Q: What does r2SCAN+rVV10 give for C₂H₂₀CdN₆O₁₂S₂ (P1̄, No. 2)?
A: The electric field gradient V_zz at Cd is -2.54 ×10²¹ V/m², the cadmium electric field gradient (EFG) asymmetry parameter is 0.38, the electric field gradient V_zz at C is 2.87 ×10²¹ V/m², the carbon electric field gradient (EFG) asymmetry parameter is 0.04, the electric field gradient V_zz at S is -0.78 ×10²¹ V/m² and the sulfur electric field gradient (EFG) asymmetry parameter is 0.95.

Task: estimate the r2SCAN meta-GGA result for Rh₂GeSi (P2₁/m, No. 11).
Answer: electric field gradient V_zz at Ge -8.65 ×10²¹ V/m², germanium electric field gradient (EFG) asymmetry parameter 0.50, absolute value of the nuclear quadrupole coupling constant of germanium 41.0 MHz, highest Ge NQR frequency 6.69 MHz, electric field gradient V_zz at Si -3.30 ×10²¹ V/m² and silicon electric field gradient (EFG) asymmetry parameter 0.39

Task: estimate the r2SCAN meta-GGA result for Ga₂ZnNi (Cmcm, No. 63).
Answer: electric field gradient V_zz at Ni 1.29 ×10²¹ V/m², nickel electric field gradient (EFG) asymmetry parameter 0.57, absolute value of the nuclear quadrupole coupling constant of nickel 5.05 MHz, highest Ni NQR frequency 2.66 MHz, electric field gradient V_zz at Zn -6.28 ×10²¹ V/m² and zinc electric field gradient (EFG) asymmetry parameter 0.38

Task: estimate the r2SCAN meta-GGA result for YMgSn2 (P4/mmm).
Answer: electric field gradient V_zz at Y -1.04 ×10²¹ V/m², yttrium electric field gradient (EFG) asymmetry parameter 0.00, electric field gradient V_zz at Mg 0.70 ×10²¹ V/m², magnesium electric field gradient (EFG) asymmetry parameter 0.00, absolute value of the nuclear quadrupole coupling constant of magnesium 3.35 MHz and highest Mg NQR frequency 1.01 MHz

Task: estimate the r2SCAN meta-GGA result for SnInPt₅ (P4/mmm, No. 123).
Answer: electric field gradient V_zz at In -1.23 ×10²¹ V/m², indium electric field gradient (EFG) asymmetry parameter 0.00, absolute value of the nuclear quadrupole coupling constant of indium 23.0 MHz, highest In NQR frequency 3.83 MHz, electric field gradient V_zz at Sn -6.07 ×10²¹ V/m² and tin electric field gradient (EFG) asymmetry parameter 0.00

Q: What does r2SCAN+rVV10 give for Fr2TlBr3 (C2/m)?
A: The electric field gradient V_zz at Tl is 1.50 ×10²¹ V/m² and the thallium electric field gradient (EFG) asymmetry parameter is 0.56.

Task: estimate the r2SCAN+rVV10 result for NbMnTe₂ (Cmce, No. 64).
Answer: electric field gradient V_zz at Mn -4.13 ×10²¹ V/m², manganese electric field gradient (EFG) asymmetry parameter 0.78, absolute value of the nuclear quadrupole coupling constant of manganese 33.0 MHz, highest Mn NQR frequency 9.05 MHz, electric field gradient V_zz at Nb 6.49 ×10²¹ V/m² and niobium electric field gradient (EFG) asymmetry parameter 0.92

Q: What does r2SCAN meta-GGA give for Ir₃Ti₂Sc (P4/mmm, No. 123)?
A: The electric field gradient V_zz at Sc is -2.52 ×10²¹ V/m², the scandium electric field gradient (EFG) asymmetry parameter is 0.00, the absolute value of the nuclear quadrupole coupling constant of scandium is 13.4 MHz, the highest Sc NQR frequency is 2.87 MHz, the electric field gradient V_zz at Ti is 0.60 ×10²¹ V/m² and the titanium electric field gradient (EFG) asymmetry parameter is 0.00.

Q: What does r2SCAN meta-GGA give for Ga₃LaGe (Cmcm, No. 63)?
A: The electric field gradient V_zz at La is 1.53 ×10²¹ V/m², the lanthanum electric field gradient (EFG) asymmetry parameter is 0.92, the absolute value of the nuclear quadrupole coupling constant of lanthanum is 7.63 MHz, the highest La NQR frequency is 1.48 MHz, the electric field gradient V_zz at Ge is 4.61 ×10²¹ V/m² and the germanium electric field gradient (EFG) asymmetry parameter is 0.79.

Q: What does r2SCAN meta-GGA give for Zn₆Mg₃Ba₂ (Cmmm, No. 65)?
A: The electric field gradient V_zz at Ba is 2.05 ×10²¹ V/m², the barium electric field gradient (EFG) asymmetry parameter is 0.68, the absolute value of the nuclear quadrupole coupling constant of barium is 11.7 MHz and the highest Ba NQR frequency is 6.30 MHz.

Q: What does r2SCAN meta-GGA give for AlZn₅Pd₄ (C2/m, No. 12)?
A: The electric field gradient V_zz at Al is 1.68 ×10²¹ V/m², the aluminum electric field gradient (EFG) asymmetry parameter is 0.32, the absolute value of the nuclear quadrupole coupling constant of aluminum is 5.96 MHz and the highest Al NQR frequency is 1.75 MHz.

Q: What does r2SCAN meta-GGA give for Zn₂Cu₃Ni₃B (P6̄2m, No. 189)?
A: The electric field gradient V_zz at B is -0.21 ×10²¹ V/m², the boron electric field gradient (EFG) asymmetry parameter is 0.00, the absolute value of the nuclear quadrupole coupling constant of boron is 0.202 MHz and the highest B NQR frequency is 0.101 MHz.

Q: What does r2SCAN meta-GGA give for Ag₃CoC₆N₆ (P3̄1m, No. 162)?
A: The electric field gradient V_zz at Ag is -25.3 ×10²¹ V/m², the silver electric field gradient (EFG) asymmetry parameter is 0.13, the electric field gradient V_zz at Co is -0.096 ×10²¹ V/m², the cobalt electric field gradient (EFG) asymmetry parameter is 0.00, the absolute value of the nuclear quadrupole coupling constant of cobalt is 0.977 MHz and the highest Co NQR frequency is 0.209 MHz.

Task: estimate the r2SCAN meta-GGA result for Ti4PN3 (P63/mmc).
Answer: electric field gradient V_zz at P -2.94 ×10²¹ V/m² and phosphorus electric field gradient (EFG) asymmetry parameter 0.00

Task: estimate the r2SCAN+rVV10 result for C₁₀H₁₁NO₄ (P1̄, No. 2).
Answer: electric field gradient V_zz at N -4.98 ×10²¹ V/m², nitrogen electric field gradient (EFG) asymmetry parameter 0.33, absolute value of the nuclear quadrupole coupling constant of nitrogen 2.46 MHz and highest N NQR frequency 2.05 MHz

Task: estimate the r2SCAN+rVV10 result for PtBr (R3̄m, No. 166).
Answer: electric field gradient V_zz at Br -2.80 ×10²¹ V/m², bromine electric field gradient (EFG) asymmetry parameter 0.00, absolute value of the nuclear quadrupole coupling constant of bromine 20.9 MHz and highest Br NQR frequency 10.4 MHz

Q: What does r2SCAN meta-GGA give for Ag₂Sr₆Ba (C2/m, No. 12)?
A: The electric field gradient V_zz at Ba is 2.46 ×10²¹ V/m², the barium electric field gradient (EFG) asymmetry parameter is 0.23, the absolute value of the nuclear quadrupole coupling constant of barium is 14.0 MHz, the highest Ba NQR frequency is 7.08 MHz, the electric field gradient V_zz at Ag is -1.19 ×10²¹ V/m² and the silver electric field gradient (EFG) asymmetry parameter is 0.21.

Task: estimate the r2SCAN+rVV10 result for MnCrS4 (P2/m).
Answer: electric field gradient V_zz at Mn -0.34 ×10²¹ V/m², manganese electric field gradient (EFG) asymmetry parameter 0.82, absolute value of the nuclear quadrupole coupling constant of manganese 2.75 MHz, highest Mn NQR frequency 0.749 MHz, electric field gradient V_zz at Cr -0.70 ×10²¹ V/m² and chromium electric field gradient (EFG) asymmetry parameter 0.67

Q: What does r2SCAN meta-GGA give for Nb₂Ta₂BaO₆ (P4/mmm, No. 123)?
A: The electric field gradient V_zz at Ba is 0.36 ×10²¹ V/m², the barium electric field gradient (EFG) asymmetry parameter is 0.00, the absolute value of the nuclear quadrupole coupling constant of barium is 2.07 MHz, the highest Ba NQR frequency is 1.04 MHz, the electric field gradient V_zz at Ta is -22.6 ×10²¹ V/m² and the tantalum electric field gradient (EFG) asymmetry parameter is 0.00.

Task: estimate the r2SCAN meta-GGA result for Al₃CrTi₄ (P4/mmm, No. 123).
Answer: electric field gradient V_zz at Cr 4.34 ×10²¹ V/m², chromium electric field gradient (EFG) asymmetry parameter 0.00, absolute value of the nuclear quadrupole coupling constant of chromium 15.7 MHz and highest Cr NQR frequency 7.86 MHz

Task: estimate the r2SCAN+rVV10 result for KCdSb (Pnma).
Answer: electric field gradient V_zz at K 0.98 ×10²¹ V/m², potassium electric field gradient (EFG) asymmetry parameter 0.37, absolute value of the nuclear quadrupole coupling constant of potassium 1.43 MHz, highest K NQR frequency 0.732 MHz, electric field gradient V_zz at Cd 1.69 ×10²¹ V/m² and cadmium electric field gradient (EFG) asymmetry parameter 0.64

Task: estimate the r2SCAN meta-GGA result for Nb5Ru10ZnB4 (P4/m).
Answer: electric field gradient V_zz at Zn 0.67 ×10²¹ V/m², zinc electric field gradient (EFG) asymmetry parameter 0.00, absolute value of the nuclear quadrupole coupling constant of zinc 1.97 MHz, highest Zn NQR frequency 0.591 MHz, electric field gradient V_zz at B 0.24 ×10²¹ V/m² and boron electric field gradient (EFG) asymmetry parameter 0.48

Q: What does r2SCAN meta-GGA give for Y₂AsS (R3̄m, No. 166)?
A: The electric field gradient V_zz at S is -1.22 ×10²¹ V/m², the sulfur electric field gradient (EFG) asymmetry parameter is 0.00, the absolute value of the nuclear quadrupole coupling constant of sulfur is 2.06 MHz and the highest S NQR frequency is 1.03 MHz.

Task: estimate the r2SCAN meta-GGA result for AuNiTa (C2/m, No. 12).
Answer: electric field gradient V_zz at Ta -8.02 ×10²¹ V/m², tantalum electric field gradient (EFG) asymmetry parameter 0.67, absolute value of the nuclear quadrupole coupling constant of tantalum 615 MHz, highest Ta NQR frequency 126 MHz, electric field gradient V_zz at Ni 2.39 ×10²¹ V/m² and nickel electric field gradient (EFG) asymmetry parameter 0.15

Task: estimate the r2SCAN+U+rVV10 result for CuBrCl (Cm, No. 8).
Answer: electric field gradient V_zz at Cu -11.1 ×10²¹ V/m², copper electric field gradient (EFG) asymmetry parameter 0.04, absolute value of the nuclear quadrupole coupling constant of copper 59.0 MHz, highest Cu NQR frequency 29.5 MHz, electric field gradient V_zz at Br -26.1 ×10²¹ V/m² and bromine electric field gradient (EFG) asymmetry parameter 0.19

Task: estimate the r2SCAN+U result for RbVOF3 (Pbam).
Answer: electric field gradient V_zz at Rb 2.76 ×10²¹ V/m², rubidium electric field gradient (EFG) asymmetry parameter 0.08, absolute value of the nuclear quadrupole coupling constant of rubidium 8.91 MHz, highest Rb NQR frequency 4.46 MHz, electric field gradient V_zz at V -4.26 ×10²¹ V/m² and vanadium electric field gradient (EFG) asymmetry parameter 0.43

Q: What does r2SCAN meta-GGA give for ScGaO3 (C2/c)?
A: The electric field gradient V_zz at Ga is -4.14 ×10²¹ V/m², the gallium electric field gradient (EFG) asymmetry parameter is 0.19, the absolute value of the nuclear quadrupole coupling constant of gallium is 17.1 MHz and the highest Ga NQR frequency is 8.60 MHz.

Task: estimate the r2SCAN meta-GGA result for Au₂YSr (P4/mmm, No. 123).
Answer: electric field gradient V_zz at Sr -4.12 ×10²¹ V/m², strontium electric field gradient (EFG) asymmetry parameter 0.00, absolute value of the nuclear quadrupole coupling constant of strontium 30.4 MHz, highest Sr NQR frequency 5.06 MHz, electric field gradient V_zz at Y 2.95 ×10²¹ V/m² and yttrium electric field gradient (EFG) asymmetry parameter 0.00

Q: What does r2SCAN meta-GGA give for ZnCs₄Ge₂O₇ (P1̄, No. 2)?
A: The electric field gradient V_zz at Zn is 18.7 ×10²¹ V/m², the zinc electric field gradient (EFG) asymmetry parameter is 0.11, the absolute value of the nuclear quadrupole coupling constant of zinc is 55.1 MHz, the highest Zn NQR frequency is 16.5 MHz, the electric field gradient V_zz at Ge is -10.1 ×10²¹ V/m² and the germanium electric field gradient (EFG) asymmetry parameter is 0.66.

Q: What does r2SCAN meta-GGA give for Zn₄La (I4/mmm, No. 139)?
A: The electric field gradient V_zz at La is 7.66 ×10²¹ V/m², the lanthanum electric field gradient (EFG) asymmetry parameter is 0.00, the absolute value of the nuclear quadrupole coupling constant of lanthanum is 38.2 MHz and the highest La NQR frequency is 8.18 MHz.

Task: estimate the r2SCAN meta-GGA result for Be₃K₂SiAs₄ (C222, No. 21).
Answer: electric field gradient V_zz at As 12.0 ×10²¹ V/m², arsenic electric field gradient (EFG) asymmetry parameter 0.13, absolute value of the nuclear quadrupole coupling constant of arsenic 90.1 MHz and highest As NQR frequency 45.2 MHz

Task: estimate the r2SCAN meta-GGA result for Pd₃Mg₅ (P6̄2m, No. 189).
Answer: electric field gradient V_zz at Pd -9.60 ×10²¹ V/m², palladium electric field gradient (EFG) asymmetry parameter 0.46, absolute value of the nuclear quadrupole coupling constant of palladium 153 MHz and highest Pd NQR frequency 44.3 MHz